Computed values

At the HSE06 with spin–orbit coupling level, free holes in D022 tantalum trialuminide shows a thermoelectric power at 900 K and a carrier density of 1e+18 cm⁻³ of 0 uV/K, a thermoelectric power at 900 K and a carrier density of 1e+19 cm⁻³ of 0 uV/K, a thermoelectric power at 900 K and a carrier density of 1e+20 cm⁻³ of 5 uV/K and a thermoelectric power at 900 K and a carrier density of 1e+21 cm⁻³ of 48 uV/K.
According to r²SCAN with spin–orbit coupling, free carriers (electrons) in monoclinic Sr2ScSbO6 [#14] has a thermoelectric power at 900 K and a carrier density of 1e+18 cm⁻³ of -672 uV/K, a thermoelectric power at 900 K and a carrier density of 1e+19 cm⁻³ of -474 uV/K, a thermoelectric power at 900 K and a carrier density of 1e+20 cm⁻³ of -281 uV/K and a thermoelectric power at 900 K and a carrier density of 1e+21 cm⁻³ of -116 uV/K.
According to HSE06 with spin–orbit coupling, electrons in Sr3Ca3As4P2 [P-62m] has a thermoelectric power at 900 K and a carrier density of 1e+18 cm⁻³ of -387 uV/K, a thermoelectric power at 900 K and a carrier density of 1e+19 cm⁻³ of -397 uV/K, a thermoelectric power at 900 K and a carrier density of 1e+20 cm⁻³ of -220 uV/K and a thermoelectric power at 900 K and a carrier density of 1e+21 cm⁻³ of -98 uV/K.
According to r²SCAN with spin–orbit coupling, free holes in orthorhombic Na5MoO4N [#63] (remark: The holes are so heavy that they may hop rather than move in bands, which the calculation assumes) has a thermoelectric power at 900 K and a carrier density of 1e+18 cm⁻³ of 920 uV/K, a thermoelectric power at 900 K and a carrier density of 1e+19 cm⁻³ of 722 uV/K, a thermoelectric power at 900 K and a carrier density of 1e+20 cm⁻³ of 524 uV/K and a thermoelectric power at 900 K and a carrier density of 1e+21 cm⁻³ of 328 uV/K.
At the HSE06 with spin–orbit coupling level, free holes in rhombohedral As2Se3 (diarsenic triselenide) [#166] shows a thermoelectric power at 900 K and a carrier density of 1e+18 cm⁻³ of 169 uV/K, a thermoelectric power at 900 K and a carrier density of 1e+19 cm⁻³ of 490 uV/K, a thermoelectric power at 900 K and a carrier density of 1e+20 cm⁻³ of 313 uV/K and a thermoelectric power at 900 K and a carrier density of 1e+21 cm⁻³ of 134 uV/K.
According to HSE06 with spin–orbit coupling, free carriers (electrons) in rhombohedral Sr6YRh(BO3)6 [#148] (remark: The electrons are so heavy that they may hop rather than move in bands, which the calculation assumes) has a thermoelectric power at 900 K and a carrier density of 1e+18 cm⁻³ of -787 uV/K, a thermoelectric power at 900 K and a carrier density of 1e+19 cm⁻³ of -588 uV/K, a thermoelectric power at 900 K and a carrier density of 1e+20 cm⁻³ of -389 uV/K and a thermoelectric power at 900 K and a carrier density of 1e+21 cm⁻³ of -184 uV/K.
At the r²SCAN with spin–orbit coupling level, free holes in orthorhombic RuC4O4 (ruthenium tetracarbonyl) [#72] shows a thermoelectric power at 900 K and a carrier density of 1e+18 cm⁻³ of 762 uV/K, a thermoelectric power at 900 K and a carrier density of 1e+19 cm⁻³ of 563 uV/K, a thermoelectric power at 900 K and a carrier density of 1e+20 cm⁻³ of 365 uV/K and a thermoelectric power at 900 K and a carrier density of 1e+21 cm⁻³ of 163 uV/K.
At the r²SCAN with spin–orbit coupling level, holes in Sn4Te3Se [Cmmm] (remark: The undoped crystal's own electrons and holes change the coefficient by 10 μV/K or more up to 10¹⁹ per cm³ at 300 K, up to 10¹⁹ at 600 K and up to 10²⁰ at 900 K, and the second set's often at heavier doping and lower temperature too. Those values, of which some even have their sign reversed, hang on the overlap, and on giving electrons and holes the same relaxation time. r2SCAN can close a real gap. HSE06 gives these bands no gap) shows a thermoelectric power at 900 K and a carrier density of 1e+18 cm⁻³ of 57 uV/K, a thermoelectric power at 900 K and a carrier density of 1e+19 cm⁻³ of 80 uV/K, a thermoelectric power at 900 K and a carrier density of 1e+20 cm⁻³ of 175 uV/K and a thermoelectric power at 900 K and a carrier density of 1e+21 cm⁻³ of 89 uV/K.
At the r²SCAN with spin–orbit coupling level, holes in K3HoV2O8 [P-3m1] shows a thermoelectric power at 900 K and a carrier density of 1e+18 cm⁻³ of 854 uV/K, a thermoelectric power at 900 K and a carrier density of 1e+19 cm⁻³ of 656 uV/K, a thermoelectric power at 900 K and a carrier density of 1e+20 cm⁻³ of 458 uV/K and a thermoelectric power at 900 K and a carrier density of 1e+21 cm⁻³ of 259 uV/K.
According to r²SCAN with spin–orbit coupling, electrons in Sm2O2(CN2) [P-3m1] has a thermoelectric power at 900 K and a carrier density of 1e+18 cm⁻³ of -735 uV/K, a thermoelectric power at 900 K and a carrier density of 1e+19 cm⁻³ of -537 uV/K, a thermoelectric power at 900 K and a carrier density of 1e+20 cm⁻³ of -341 uV/K and a thermoelectric power at 900 K and a carrier density of 1e+21 cm⁻³ of -155 uV/K.
At the HSE06 with spin–orbit coupling level, electrons in HgZnTe2 [Pmn21] shows a thermoelectric power at 900 K and a carrier density of 1e+18 cm⁻³ of -299 uV/K and a thermoelectric power at 900 K and a carrier density of 1e+19 cm⁻³ of -138 uV/K.
According to r²SCAN with spin–orbit coupling, free carriers (electrons) in rhombohedral Cs2KAl3F12 [#166] has a thermoelectric power at 900 K and a carrier density of 1e+18 cm⁻³ of -546 uV/K, a thermoelectric power at 900 K and a carrier density of 1e+19 cm⁻³ of -350 uV/K and a thermoelectric power at 900 K and a carrier density of 1e+20 cm⁻³ of -165 uV/K.
According to HSE06 with spin–orbit coupling, free holes in cotunnite-type barium difluoride (remark: The holes are so heavy that they may hop rather than move in bands, which the calculation assumes) has a thermoelectric power at 900 K and a carrier density of 1e+18 cm⁻³ of 898 uV/K, a thermoelectric power at 900 K and a carrier density of 1e+19 cm⁻³ of 700 uV/K, a thermoelectric power at 900 K and a carrier density of 1e+20 cm⁻³ of 502 uV/K and a thermoelectric power at 900 K and a carrier density of 1e+21 cm⁻³ of 305 uV/K.
According to HSE, holes in SmCuP2 [I4/mmm] has a thermoelectric power at 900 K and a carrier density of 1e+18 cm⁻³ of -7 uV/K, a thermoelectric power at 900 K and a carrier density of 1e+19 cm⁻³ of -7 uV/K, a thermoelectric power at 900 K and a carrier density of 1e+20 cm⁻³ of -8 uV/K and a thermoelectric power at 900 K and a carrier density of 1e+21 cm⁻³ of -19 uV/K.
At the r²SCAN with spin–orbit coupling level, free carriers (electrons) in tetragonal Ag2CuPSe4 [#82] (remark: The undoped crystal's own electrons and holes change the coefficient by 10 μV/K or more up to 10¹⁸ per cm³ at 900 K, and the second set's often at heavier doping and lower temperature too. Those values hang on the gap, and on giving electrons and holes the same relaxation time. r2SCAN usually makes a gap too narrow. HSE06 gives these bands a gap of 1.22 eV) shows a thermoelectric power at 900 K and a carrier density of 1e+18 cm⁻³ of -246 uV/K, a thermoelectric power at 900 K and a carrier density of 1e+19 cm⁻³ of -208 uV/K and a thermoelectric power at 900 K and a carrier density of 1e+20 cm⁻³ of -126 uV/K.
According to r²SCAN with spin–orbit coupling, free carriers (electrons) in tetragonal Sr4Zr3O10 [#139] has a thermoelectric power at 900 K and a carrier density of 1e+18 cm⁻³ of -611 uV/K, a thermoelectric power at 900 K and a carrier density of 1e+19 cm⁻³ of -413 uV/K, a thermoelectric power at 900 K and a carrier density of 1e+20 cm⁻³ of -221 uV/K and a thermoelectric power at 900 K and a carrier density of 1e+21 cm⁻³ of -91 uV/K.
At the HSE06 with spin–orbit coupling level, free carriers (electrons) in monoclinic Bi7O5F11 [#5] shows a thermoelectric power at 900 K and a carrier density of 1e+18 cm⁻³ of -738 uV/K, a thermoelectric power at 900 K and a carrier density of 1e+19 cm⁻³ of -540 uV/K, a thermoelectric power at 900 K and a carrier density of 1e+20 cm⁻³ of -342 uV/K and a thermoelectric power at 900 K and a carrier density of 1e+21 cm⁻³ of -152 uV/K.
At the HSE06 with spin–orbit coupling level, free holes in rhombohedral CsAuF6 (cesium hexafluoroaurate(V)) [#148] (remark: The holes are so heavy that they may hop rather than move in bands, which the calculation assumes) shows a thermoelectric power at 900 K and a carrier density of 1e+18 cm⁻³ of 832 uV/K, a thermoelectric power at 900 K and a carrier density of 1e+19 cm⁻³ of 634 uV/K, a thermoelectric power at 900 K and a carrier density of 1e+20 cm⁻³ of 435 uV/K and a thermoelectric power at 900 K and a carrier density of 1e+21 cm⁻³ of 234 uV/K.
At the HSE06 with spin–orbit coupling level, free holes in trigonal Ba3CaSn2O6 [#164] shows a thermoelectric power at 900 K and a carrier density of 1e+18 cm⁻³ of 616 uV/K, a thermoelectric power at 900 K and a carrier density of 1e+19 cm⁻³ of 419 uV/K, a thermoelectric power at 900 K and a carrier density of 1e+20 cm⁻³ of 228 uV/K and a thermoelectric power at 900 K and a carrier density of 1e+21 cm⁻³ of 80 uV/K.
At the r²SCAN with spin–orbit coupling level, electrons in Hf2SeS3 [P-3m1] (remark: The undoped crystal's own electrons and holes change the coefficient by 10 μV/K or more up to 10¹⁸ per cm³ at 900 K, and the second set's often at heavier doping and lower temperature too. Those values hang on the gap, and on giving electrons and holes the same relaxation time. r2SCAN usually makes a gap too narrow. HSE06 gives these bands a gap of 1.44 eV) shows a thermoelectric power at 900 K and a carrier density of 1e+18 cm⁻³ of -558 uV/K, a thermoelectric power at 900 K and a carrier density of 1e+19 cm⁻³ of -491 uV/K, a thermoelectric power at 900 K and a carrier density of 1e+20 cm⁻³ of -310 uV/K and a thermoelectric power at 900 K and a carrier density of 1e+21 cm⁻³ of -170 uV/K.
According to r²SCAN with spin–orbit coupling, holes in V2O5 [Cc] has a thermoelectric power at 900 K and a carrier density of 1e+18 cm⁻³ of 800 uV/K, a thermoelectric power at 900 K and a carrier density of 1e+19 cm⁻³ of 602 uV/K, a thermoelectric power at 900 K and a carrier density of 1e+20 cm⁻³ of 404 uV/K and a thermoelectric power at 900 K and a carrier density of 1e+21 cm⁻³ of 208 uV/K.
At the r²SCAN with spin–orbit coupling level, free carriers (electrons) in orthorhombic ZnCrO4 (zinc chromate(VI)) [#63] shows a thermoelectric power at 900 K and a carrier density of 1e+18 cm⁻³ of -801 uV/K, a thermoelectric power at 900 K and a carrier density of 1e+19 cm⁻³ of -603 uV/K, a thermoelectric power at 900 K and a carrier density of 1e+20 cm⁻³ of -406 uV/K and a thermoelectric power at 900 K and a carrier density of 1e+21 cm⁻³ of -216 uV/K.
According to HSE06 with spin–orbit coupling, free holes in rhombohedral Tl3SbS3 [#160] has a thermoelectric power at 900 K and a carrier density of 1e+18 cm⁻³ of 718 uV/K, a thermoelectric power at 900 K and a carrier density of 1e+19 cm⁻³ of 521 uV/K, a thermoelectric power at 900 K and a carrier density of 1e+20 cm⁻³ of 328 uV/K and a thermoelectric power at 900 K and a carrier density of 1e+21 cm⁻³ of 162 uV/K.
According to r²SCAN with spin–orbit coupling, free carriers (electrons) in stannite-type CuZn2GaS4 has a thermoelectric power at 900 K and a carrier density of 1e+18 cm⁻³ of -432 uV/K, a thermoelectric power at 900 K and a carrier density of 1e+19 cm⁻³ of -240 uV/K and a thermoelectric power at 900 K and a carrier density of 1e+20 cm⁻³ of -93 uV/K.
According to r²SCAN with spin–orbit coupling, holes in NbO2F [Ima2] has a thermoelectric power at 900 K and a carrier density of 1e+18 cm⁻³ of 843 uV/K, a thermoelectric power at 900 K and a carrier density of 1e+19 cm⁻³ of 644 uV/K, a thermoelectric power at 900 K and a carrier density of 1e+20 cm⁻³ of 446 uV/K and a thermoelectric power at 900 K and a carrier density of 1e+21 cm⁻³ of 249 uV/K.
At the HSE06 with spin–orbit coupling level, free holes in 3R-moly disulfide [#160] shows a thermoelectric power at 900 K and a carrier density of 1e+18 cm⁻³ of 590 uV/K, a thermoelectric power at 900 K and a carrier density of 1e+19 cm⁻³ of 394 uV/K, a thermoelectric power at 900 K and a carrier density of 1e+20 cm⁻³ of 205 uV/K and a thermoelectric power at 900 K and a carrier density of 1e+21 cm⁻³ of 78 uV/K.
According to r²SCAN with spin–orbit coupling, free holes in orthorhombic Sr2ZnSbP [#36] (remark: The undoped crystal's own electrons and holes change the coefficient by 10 μV/K or more up to 10¹⁸ per cm³ at 600 K and up to 10¹⁹ at 900 K, and the second set's often at heavier doping and lower temperature too. Those values hang on the gap, and on giving electrons and holes the same relaxation time. r2SCAN usually makes a gap too narrow. HSE06 gives these bands a gap of 0.62 eV) has a thermoelectric power at 900 K and a carrier density of 1e+18 cm⁻³ of 115 uV/K, a thermoelectric power at 900 K and a carrier density of 1e+19 cm⁻³ of 213 uV/K and a thermoelectric power at 900 K and a carrier density of 1e+20 cm⁻³ of 137 uV/K.
According to r²SCAN with spin–orbit coupling, free holes in hexagonal CaCuAs [#194] (remark: The undoped crystal's own electrons and holes change the coefficient by 10 μV/K or more up to 10¹⁹ per cm³ at 300 K, up to 10¹⁹ at 600 K and up to 10²⁰ at 900 K, and the second set's often at heavier doping and lower temperature too. Those values hang on the gap, and on giving electrons and holes the same relaxation time. r2SCAN usually makes a gap too narrow. HSE06 gives these bands a gap of 0.48 eV) has a thermoelectric power at 900 K and a carrier density of 1e+18 cm⁻³ of 48 uV/K, a thermoelectric power at 900 K and a carrier density of 1e+19 cm⁻³ of 59 uV/K and a thermoelectric power at 900 K and a carrier density of 1e+20 cm⁻³ of 109 uV/K.
At the r²SCAN with spin–orbit coupling level, electrons in MoO3-II [P21/m] shows a thermoelectric power at 900 K and a carrier density of 1e+18 cm⁻³ of -734 uV/K, a thermoelectric power at 900 K and a carrier density of 1e+19 cm⁻³ of -536 uV/K, a thermoelectric power at 900 K and a carrier density of 1e+20 cm⁻³ of -339 uV/K and a thermoelectric power at 900 K and a carrier density of 1e+21 cm⁻³ of -153 uV/K.
At the r²SCAN with spin–orbit coupling level, electrons in Li6Nb2O7 [P-1] (remark: The undoped crystal's own electrons and holes change the coefficient by 10 μV/K or more up to 10¹⁹ per cm³ at 600 K and up to 10²⁰ at 900 K, and the second set's often at heavier doping and lower temperature too. Those values, of which some even have their sign reversed, hang on the gap, and on giving electrons and holes the same relaxation time. r2SCAN usually makes a gap too narrow. HSE06 gives these bands a gap of 1.28 eV) shows a thermoelectric power at 900 K and a carrier density of 1e+18 cm⁻³ of 53 uV/K, a thermoelectric power at 900 K and a carrier density of 1e+19 cm⁻³ of -4 uV/K, a thermoelectric power at 900 K and a carrier density of 1e+20 cm⁻³ of -219 uV/K and a thermoelectric power at 900 K and a carrier density of 1e+21 cm⁻³ of -121 uV/K.
At the r²SCAN with spin–orbit coupling level, free holes in cubic double perovskite strontium magnesium tungstate shows a thermoelectric power at 900 K and a carrier density of 1e+18 cm⁻³ of 847 uV/K, a thermoelectric power at 900 K and a carrier density of 1e+19 cm⁻³ of 649 uV/K, a thermoelectric power at 900 K and a carrier density of 1e+20 cm⁻³ of 451 uV/K and a thermoelectric power at 900 K and a carrier density of 1e+21 cm⁻³ of 253 uV/K.
At the r²SCAN with spin–orbit coupling level, free holes in orthorhombic ZnSeO3 (zinc selenite) [#62] shows a thermoelectric power at 900 K and a carrier density of 1e+18 cm⁻³ of 837 uV/K, a thermoelectric power at 900 K and a carrier density of 1e+19 cm⁻³ of 639 uV/K, a thermoelectric power at 900 K and a carrier density of 1e+20 cm⁻³ of 441 uV/K and a thermoelectric power at 900 K and a carrier density of 1e+21 cm⁻³ of 247 uV/K.